{"formula": "P21/m ZrTe3(001) on F-43m BAs(110)", "xc": "r²SCAN+rVV10", "remark": "this method failed a lab check: work of separation", "work of separation [J m-2]": 0.211}
{"formula": "monoclinic CaFe8In4O24V2", "sg": "C2", "xc": "r²SCAN+U", "volume [Å³ per atom]": 13}
{"formula": "monoclinic Cl8InPuTl2", "sg": "P2/m", "xc": "r²SCAN+rVV10 shifted to the HSE06 gap", "long-wavelength refractive index": 1.79, "high-frequency dielectric constant ε∞": 3.21, "589 nm refractive index": 1.82, "Δn(λ → ∞)": 0.104, "optical anisotropy Δn (589 nm)": 0.115, "νd": 36}
{"formula": "tetragonal ordered BeTe0.75Se0.25", "sg": "P-4m2", "xc": "r2SCAN", "energy above hull (E_hull) [meV per atom]": 28, "cohesive energy Ec [eV atom⁻¹]": 3.62, "density [g/cm³]": 4.87, "ΔEf with SOC [eV atom⁻¹]": -0.546}
{"formula": "tetragonal Al2Ru", "sg": "I4/mmm", "case": "substitutional Pb on the Ru site (Pb_Ru), 6.25% Pb-doped", "xc": "PBEsol", "calculated highest occupied to lowest unoccupied eigenvalue gap [eV]": 0.000}
{"formula": "1T-HfS2", "case": "biaxial ε∥ = +1%, (0001) plane", "xc": "rev-vdW-DF2", "lowest zone-center optical phonon frequency (negative if imaginary) [1/cm]": 150.8}
{"formula": "rhombohedral C7Hf2Zr5", "sg": "R-3m", "case": "neutral vacancy on the Zr sublattice (V_Zr) (site 3 of 3), 42-site supercell, all Δμ = 0 relative to the elemental phases", "xc": "PET-OMat-S (machine-learned potential)", "formation energy [eV]": 8.9}
{"formula": "trigonal AgH6NaPt", "sg": "P312", "xc": "r2SCAN", "lowest zone-center optical phonon frequency (negative if imaginary) [1/cm]": 35.63}
{"formula": "rhombohedral F6Re", "sg": "R-3", "xc": "r2SCAN", "N(E) within ~0.2 eV of EF [states/eV per atom]": 0.774, "spin polarisation in the vicinity of the Fermi level [%]": 100, "highest spin moment of any atom [μB]": 0.554}
{"formula": "TlHgAlF6", "sg": "Imma", "xc": "r2SCAN", "principal EFG component Vzz at the Tl site [×10²¹ V/m²]": 3.20, "principal EFG component Vzz at the Al site [×10²¹ V/m²]": 2.09, "EFG asymmetry parameter η at the Al site": 0.04, "Al quadrupolar coupling constant CQ (absolute value) [MHz]": 7.41, "highest ν_NQR(Al) [MHz]": 2.22}
{"formula": "cubic K2O(110) deposited on monoclinic MgWO4(010)", "xc": "r²SCAN+rVV10", "work of separation [J m-2]": 0.869, "shortest distance across the interface [Å]": 1.97, "interfacial dipole [eV]": -1.95}
{"formula": "trigonal MnTaTe4", "sg": "P-3m1", "xc": "r²SCAN+rVV10", "volume [Å³ per atom]": 27}
{"formula": "orthorhombic GaNiTm", "sg": "Pnma", "xc": "r2SCAN", "mean Bader charge on thulium atoms [e]": 1.53, "mean Bader charge on nickel atoms [e]": -1.00, "mean Bader charge on gallium atoms [e]": -0.53}
{"formula": "L11 CoPt", "xc": "r2SCAN", "3d-projected local density of states at the Fermi level per eV per cobalt atom": 1.13, "5d-projected local density of states at the Fermi level per eV per platinum atom": 0.46}
{"formula": "Cd3AsClI2", "sg": "Pm", "case": "on the lattice of Cd3SbClI2", "xc": "PBEsol", "remark": "without LO-TO splitting", "top zone-centre optical mode [1/cm]": 212}
{"formula": "orthorhombic CaFe2O10P2", "sg": "Fddd", "xc": "r²SCAN+U", "saturation magnetisation μ_0M_s [T]": 0.57, "spin polarization at the Fermi level [%]": 100}
{"formula": "GaTeCl", "sg": "Pnnm", "case": "Te on Ga's site", "xc": "r²SCAN+rVV10 with HSE06 band edges", "(+/3+) thermodynamic transition level below the conduction band edge [eV]": 2.35, "(0/+) thermodynamic transition level above the valence band edge [eV]": 1.17, "(0/+) thermodynamic transition level below the conduction band edge [eV]": 1.86, "(−/0) thermodynamic transition level above the valence band edge [eV]": 1.74, "(−/0) thermodynamic transition level below the conduction band edge [eV]": 1.29}
{"formula": "monoclinic Bi2CuPd8", "sg": "C2/m", "xc": "r2SCAN", "Bi quadrupolar coupling constant CQ (absolute value) [MHz]": 96.9, "highest ν_NQR(Bi) [MHz]": 14.9}
{"formula": "β-BO3Yb", "case": "at T = 600 K", "xc": "r2SCAN", "grain-interior phonon thermal conductivity parallel to a at 100 nm grain size [W/(m K)]": 2.3, "κL along b in a single 100 nm grain [W/(m K)]": 2.3, "κL ∥ c (within one 100 nm grain) [W/(m K)]": 2.4}
{"formula": "tetragonal AlCo9V2", "sg": "P4/mmm", "xc": "r2SCAN", "elastic constant C11 [GPa]": 244, "elastic constant C12 [GPa]": 171, "elastic constant C13 [GPa]": 182, "elastic constant C33 [GPa]": 221, "elastic constant C44 [GPa]": 165, "elastic constant C66 [GPa]": 156}
{"formula": "tetragonal BaFLaS2", "sg": "P4/nmm", "case": "+1% biaxial strain in (100), no Poisson relaxation", "xc": "r2SCAN", "lowest zone-center optical phonon frequency (negative if imaginary) [1/cm]": 17.85}
{"formula": "monoclinic F5K2Mo", "sg": "C2/c", "xc": "r²SCAN+U", "formation energy per atom [eV atom⁻¹]": -3.0}
{"formula": "Ca4Zn3FeSi8O24", "sg": "P1", "xc": "r²SCAN+U", "electron effective mass [m₀]": 0.43}
{"formula": "tetragonal AgBr2K", "sg": "P4/nmm", "xc": "mBEEF", "formation energy per atom [eV atom⁻¹]": -1.2}